Computed values

Compound & Symmetry & System & Functional & Remark & Result \\
\hline
C10H10O4 & P-1, No. 2 & - & r²SCAN+rVV10 shifted to the HSE06 gap & - & refractive index at 589 nm at 46° to the c axis 1.50; refractive index at 589 nm in a direction 31° from the a axis 1.83; n(589 nm) at 28° from the b axis 1.92 \\
CaGe on GaN(0001) & - & - & DFT-r2SCAN & - & interface energy per unit area 1.08 J/m² \\
AgCu2AsTe4 & I-42m, No. 121 & - & r²SCAN+rVV10 & - & perceptual lightness L* 70; CIELAB a* -1; yellowness (b*) 6; CIELAB chroma C* 6 \\
largely disordered Sr3Mo–HfSiO4 interface, interfacial oxygen 7 nm⁻² & - & - & r²SCAN with HSE06 band edges & a learned potential made the glass; doubtful & hole barrier height 5.234 eV \\
CdZn3Se4 & P-43m & electrons & r²SCAN+SOC & - & thermopower S with 1e+18 carriers/cm³ at 300 K -226 μV K⁻¹; thermopower S with 1e+19 carriers/cm³ at 300 K -78 μV K⁻¹; thermopower S with 1e+20 carriers/cm³ at 300 K -22 μV K⁻¹ \\
EuBi2O4I & P4/mmm, No. 123 & - & DFT-r2SCAN & - & bulk modulus B0 70 GPa \\
Ca2Ru2Si2C & C2/m & - & DFT-r2SCAN & - & perceptual lightness L* 71; CIELAB a* 2; yellowness (b*) -4; CIELAB chroma C* 4 \\
FePt3Ga & C2/c & (100) surface, 8.7 Å film & DFT-HSE06 & - & near-Fermi-level density of states (DOS, window half-width ≈ 0.2 eV) 0.358 states/eV per atom; spin polarization around the Fermi energy -11.00 %; largest single-site spin moment (m_max) 3.749 μ_B \\
Sc2BC2 & I4/mmm & - & DFT-r2SCAN & metallic, and in good metals electrons carry most of the heat & κe (Wiedemann–Franz, 300 K) 36 W/m-K; Pugh's ductility index (B/G) 1.90; P-wave velocity VP 8.48 km s⁻¹; transverse sound velocity 4.71 km s⁻¹; mean acoustic wave velocity 5.25 km s⁻¹; TD 686 K; κ_min 1.9 W/m-K \\
Mo3CrC3 & P63/mmc, No. 194 & - & DFT-r2SCAN & - & calculated band gap Eg 0.0 eV \\
rutile tin dioxide & P42/mnm, No. 136 & - & DFT-r2SCAN & - & electron-phonon contribution to the band gap temperature coefficient at 300 K (fixed lattice) -0.40 meV/K; zero-point vibrational correction to the bandgap without lattice expansion -304 meV; phonon-induced band gap shift at 300 K (fixed lattice, including zero-point motion) -365 meV \\
Y2Cu4AlGe3 & P-4m2, No. 115 & - & DFT-r2SCAN & - & bulk modulus B0 111 GPa \\
Hf3VCN2 & I4mm, No. 107 & - & DFT-r2SCAN & - & near-Fermi-level density of states (DOS, window half-width ≈ 0.2 eV) 0.476 states/eV per atom \\
Np3O7F & Cmmm & - & r²SCAN+U & - & magnitude of the Np spin magnetic moment with spin-orbit coupling 1.72 μ_B \\
YMn2Sn2 & I4/mmm, No. 139 & - & SCAN & not the ground state & magnetic moment per atom 1.6 μB per atom \\
Na3AgAl4O8 & P-4 & - & DFT-r2SCAN & - & formation energy per atom -2.6 eV atom⁻¹ \\
C28H26N4NiO10 & P-1, No. 2 & - & DFT-HSE06 & - & calculated band gap Eg 3.6 eV \\
SrTiO3(110)/Sb2S3(100) & - & - & r²SCAN+rVV10 & - & work of separation (WoS) 0.55 J/m²; shortest nearest-neighbor distance across the interface 2.86 Å; interfacial dipole energy 0.23 eV \\
FePd7 & Fm-3m, No. 225 & under biaxial strain of +2.25% in the (110) plane, other dimensions fixed & DFT (LDA) & - & near-Fermi-level density of states (DOS, window half-width ≈ 0.2 eV) 1.382 states/eV per atom; spin polarization around the Fermi energy -28.81 %; largest single-site spin moment (m_max) 3.330 μ_B; magnetocrystalline anisotropy energy E_MCA (positive favors an easy axis) -0.001 meV/atom; magnetocrystalline anisotropy energy density (positive for an easy axis) -0.009 MJ/m³; orbital contribution to the magnetic moment of the most magnetic element 0.078 μ_B \\
La2Ir2Si2B & C2/m & - & DFT-r2SCAN & - & volume-specific absorption cross-section σ_abs/V of a small sphere in H₂O (400–700 nm) 14 μm²/μm³; volume-specific absorption cross-section σ_abs/V of a small sphere in H₂O (700–1350 nm) 5.8 μm²/μm³ \\
LaCoN3 & P-1, No. 2 & (100) surface, 8.1-Å-thick slab & HISS+SOC & doubtful: it includes the strain energy of another functional's geometry & surface energy 0.6 J/m² \\
Mg4TeSe2S & P-4m2, No. 115 & - & r²SCAN+rVV10 & - & one-dimensional rms displacement of Mg atoms at 0 K 0.061 Å; one-dimensional rms displacement of Te atoms at 0 K 0.044 Å; one-dimensional rms displacement of Se atoms at 0 K 0.047 Å; one-dimensional rms displacement of S atoms at 0 K 0.055 Å \\
LiScIrP & F-43m & - & DFT-PBEsol & - & softest optical mode frequency at q = 0 (negative if unstable) 164.2 1/cm \\
gallium phosphide & - & Va_Ga & DFT-HSE06 & v_Ga can rearrange into a lower defect; another spin is within 0.1 eV & total magnetic moment in charge state 0 3 μ_B \\